Computed values

Cs4 Pb1 S12 U3 (space group Im-3m, cubic); r²SCAN with spin–orbit coupling; SOC-induced split-off energy of the valence band: 0.045 eV; hole-band spin splitting: 0.00 meV; k-linear spin-splitting coefficient of the valence band: 0.00 eV Å; spin-orbit-induced spin splitting in the conduction band: 0.00 meV; coefficient α of the linear-in-k spin splitting in the conduction band: 0.00 eV Å
hexagonal GeO2, vacancy on the O sublattice next to a H interstitial (V_O–H_i); PBE0 (remark: v_O–H_i(+3) may not be converged); (3+/+) level relative to the valence band maximum: 2.38 eV
As2 Fe1 Ta6 (space group P-62m, hexagonal); r2SCAN; g(EF): 0.61 per eV per atom
F12 Os1 Rb6 (space group R-3, rhombohedral); r2SCAN; magnitude of ms(Os) with SOC: 1.38 μ_B; magnitude of ms(F) with SOC: 0.14 μ_B; total spin moment (SOC included): 1.91 μB per formula unit
Ga4 Ge1 Sb2 Te1 (space group I-4, tetragonal), temperature: 300, grain: 20; Boltzmann equation in the hybrid HSE06; direction-averaged lattice thermal conductivity κ_lat at 300 K from the HSE06 phonon BTE: 12.81 W/mK; HSE06-BTE phonon thermal conductivity at 300 K, minimised over all directions: 11.31 W/mK; κph anisotropy ratio (max/min, 300 K, HSE06-BTE): 1.20; mean relative phonon linewidth at 300 K (BTE, HSE06): 0.72 %; ratio of coherences' conductivity κC to total lattice thermal conductivity at 300 K (Boltzmann equation, HSE06): 0.65 %; average lattice thermal conductivity at 300 K for a grain size of 20 nm (HSE06): 2.68 W/mK
Hf1 S3 (space group Cmcm, orthorhombic), substitutional F impurity at the S site (F_S), 4c lattice site at (0, 0.72, 0.25) in reduced coordinates; r²SCAN+rVV10 with HSE06 band edges; zero-phonon line for hole capture in charge state -1: 0.96 eV; reorganisation energy λ for hole capture by a centre of charge -1: 0.56 eV; average phonon energy for hole capture in charge state -1: 18 meV; lower bound on the Huang–Rhys factor S for hole capture in charge state -1: 30.4; classical energy barrier for hole capture by multiphonon emission at charge -1: 0.07 eV
Ir3 Si2 Zr1 (space group C2/m, monoclinic); r2SCAN; mean imaginary part of the interband dielectric function from 800 to 2500 nm: 27
V8 W5 (space group R-3m, rhombohedral); r2SCAN; average Bader volume per V atom: 11.4 Å³; average Bader volume per W atom: 19.2 Å³